Simulation summary

DFT (r2SCAN) run on TbScGe (space group I4/mmm) finished: mean on site force constant (Tb) = 90 N/m, mean on site force constant (Sc) = 90 N/m, mean on site force constant (Ge) = 94 N/m
DFT (r2SCAN) run on NiIr7 (space group Fm-3m) finished: mean on site force constant (Ni) = 126 N/m, mean on site force constant (Ir) = 241 N/m
r2SCAN+rVV10 run on inverse perovskite Ba3GeO (space group Pnma) finished: mean on site force constant (Ba) = 61 N/m, mean on site force constant (Ge) = 49 N/m, mean on site force constant (O) = 58 N/m
DFT (r2SCAN) run on Li4OsH6 (space group R-3c) finished: mean on site force constant (Li) = 47 N/m, mean on site force constant (Os) = 548 N/m, mean on site force constant (H) = 85 N/m
DFT (r2SCAN) run on B27 HfB finished: mean on site force constant (Hf) = 243 N/m, mean on site force constant (B) = 176 N/m
DFT (r2SCAN) run on La2NTeF (space group I-4m2) finished: mean on site force constant (La) = 156 N/m, mean on site force constant (N) = 130 N/m, mean on site force constant (Te) = 54 N/m, mean on site force constant (F) = 118 N/m
DFT (r2SCAN) run on BaLa2Ta2N6 (space group I4/mmm) finished: mean on site force constant (Ba) = 100 N/m, mean on site force constant (La) = 157 N/m, mean on site force constant (Ta) = 453 N/m, mean on site force constant (N) = 193 N/m
r2SCAN+rVV10 run on K2TeS3 (space group P21/c) finished: mean on site force constant (K) = 36 N/m, mean on site force constant (Te) = 221 N/m, mean on site force constant (S) = 95 N/m
r2SCAN+U run on Mg14ZnNiO16 (space group Pmmm) finished: mean on site force constant (Mg) = 190 N/m, mean on site force constant (Zn) = 158 N/m, mean on site force constant (Ni) = 211 N/m, mean on site force constant (O) = 196 N/m
DFT (r2SCAN) run on Sc5SiS4 (space group I4/m) finished: mean on site force constant (Sc) = 106 N/m, mean on site force constant (Si) = 192 N/m, mean on site force constant (S) = 133 N/m
DFT (r2SCAN) run on Sr5Au2O8 (space group I4/mmm) finished: mean on site force constant (Sr) = 114 N/m, mean on site force constant (Au) = 442 N/m, mean on site force constant (O) = 153 N/m
DFT (r2SCAN) run on BiMoO4F (space group C2/m) finished: mean on site force constant (Bi) = 182 N/m, mean on site force constant (Mo) = 972 N/m, mean on site force constant (O) = 240 N/m, mean on site force constant (F) = 81 N/m
DFT (r2SCAN) run on Na2SnTeO6 (space group P21/c) finished: mean on site force constant (Na) = 66 N/m, mean on site force constant (Sn) = 402 N/m, mean on site force constant (Te) = 720 N/m, mean on site force constant (O) = 221 N/m
r2SCAN+rVV10 run on SnTe2Se6 (space group C2/m) finished: mean on site force constant (Sn) = 133 N/m, mean on site force constant (Te) = 116 N/m, mean on site force constant (Se) = 80 N/m
r2SCAN+rVV10 run on MgAl2Se4 (space group I-42m) finished: mean on site force constant (Mg) = 104 N/m, mean on site force constant (Al) = 169 N/m, mean on site force constant (Se) = 132 N/m
DFT (r2SCAN) run on HfRh3B (space group Pm-3m) finished: mean on site force constant (Hf) = 106 N/m, mean on site force constant (Rh) = 183 N/m, mean on site force constant (B) = 242 N/m
DFT (r2SCAN) run on AgGeSiP3 (space group Cm) finished: mean on site force constant (Ag) = 80 N/m, mean on site force constant (Ge) = 200 N/m, mean on site force constant (Si) = 220 N/m, mean on site force constant (P) = 186 N/m
DFT (r2SCAN) run on Zn2GeSiAs4 (space group I-42m) finished: mean on site force constant (Zn) = 120 N/m, mean on site force constant (Ge) = 169 N/m, mean on site force constant (Si) = 190 N/m, mean on site force constant (As) = 174 N/m
DFT (r2SCAN) run on HfW2O8 (space group P213) finished: mean on site force constant (Hf) = 350 N/m, mean on site force constant (W) = 1045 N/m, mean on site force constant (O) = 288 N/m
r2SCAN+U run on AgFe3(SO4)2(OH)6 (space group R-3m) finished: mean on site force constant (Ag) = 28 N/m, mean on site force constant (Fe) = 264 N/m, mean on site force constant (H) = 263 N/m, mean on site force constant (S) = 1204 N/m, mean on site force constant (O) = 371 N/m
r2SCAN+rVV10 run on ZrSnS3 (space group Pnma) finished: mean on site force constant (Zr) = 166 N/m, mean on site force constant (Sn) = 84 N/m, mean on site force constant (S) = 117 N/m
DFT (r2SCAN) run on La3WO6(BO3) (space group P63) finished: mean on site force constant (La) = 188 N/m, mean on site force constant (W) = 662 N/m, mean on site force constant (B) = 612 N/m, mean on site force constant (O) = 233 N/m
r2SCAN+rVV10 run on ZnBeTe2 (space group Cm) finished: mean on site force constant (Zn) = 101 N/m, mean on site force constant (Be) = 92 N/m, mean on site force constant (Te) = 134 N/m
DFT (r2SCAN) run on K5Li2EuF10 (space group Pnma) finished: mean on site force constant (K) = 50 N/m, mean on site force constant (Li) = 107 N/m, mean on site force constant (Eu) = 242 N/m, mean on site force constant (F) = 73 N/m